Calculated properties

PBEsol gives Tl2SbBi (F-43m) a unit cell volume (Z = 16) of 2464 Å³.